Computed values

CdO (space group Fm-3m), (111) surface, ending in half a plane of O over Cd; DFT-r2SCAN; outer atoms move out from slab middle (O): -0.29 Å